Calculated properties

When InRhTeO6 (P-31c) is calculated with DFT (r2SCAN), the electric field gradient (EFG) V$_{zz}$ at indium nuclei is -1.24 ×10²¹ V/m², the electric field gradient asymmetry η at the indium nucleus is 0.00, the magnitude of the In quadrupole coupling constant is 23.2 MHz, the highest In NQR frequency is 3.87 MHz, the electric field gradient (EFG) V$_{zz}$ at rhodium nuclei is -2.75 ×10²¹ V/m² and the electric field gradient asymmetry η at the rhodium nucleus is 0.00.